DFT-r2SCAN gives chalcopyrite As2MgSi an optical dielectric constant of 8.71, an ionic dielectric constant of 2.13, an index of refraction of 2.95, a refractive index anisotropy (Δn) of 0.073, a below-bandgap Fresnel reflectance of 0.244 and an electronic polarisability of 16.1 Å³ per formula unit.
DFT-r2SCAN gives Mg2HfO4 (C2/m) an optical dielectric constant of 3.20, an ionic dielectric constant of 9.89, an index of refraction of 1.79, a refractive index anisotropy (Δn) of 0.182, a below-bandgap Fresnel reflectance of 0.080 and an electronic polarisability of 9.02 Å³ per formula unit.
DFT-HSE06 predicts that Pb3O2(SO4) (Cmcm) has an optical dielectric constant of 3.76, an index of refraction of 1.94, a refractive index anisotropy (Δn) of 0.068, a below-bandgap Fresnel reflectance of 0.102 and an electronic polarisability of 20.0 Å³ per formula unit.
DFT-HSE06 predicts that Ca3O8Ta2 (C2/c) has an optical dielectric constant of 3.38, an index of refraction of 1.84, a refractive index anisotropy (Δn) of 0.009, a below-bandgap Fresnel reflectance of 0.087 and an electronic polarisability of 19.3 Å³ per formula unit.
DFT-HSE06 predicts that CaO8V3 (C2/m) has an optical dielectric constant of 4.25, an index of refraction of 2.06, a refractive index anisotropy (Δn) of 0.205, a below-bandgap Fresnel reflectance of 0.120 and an electronic polarisability of 19.8 Å³ per formula unit.
DFT-HSE06 predicts that SrRuIrO6 (P312) has an optical dielectric constant of 7.05, an index of refraction of 2.65, a refractive index anisotropy (Δn) of 1.133, a below-bandgap Fresnel reflectance of 0.205 and an electronic polarisability of 19.9 Å³ per formula unit.
r2SCAN and r2SCAN+rVV10 predicts that P6S18Zn4 (C2/m) has an optical dielectric constant of 4.85, an ionic dielectric constant of 1.62, an index of refraction of 2.20, a refractive index anisotropy (Δn) of 0.255, a below-bandgap Fresnel reflectance of 0.141 and an electronic polarisability of 84.1 Å³ per formula unit.
DFT-HSE06 gives Cr4CuGaSe8 (F-43m) an optical dielectric constant of 9.95, an index of refraction of 3.15, a refractive index anisotropy (Δn) of 0.000, a below-bandgap Fresnel reflectance of 0.269 and an electronic polarisability of 51.7 Å³ per formula unit.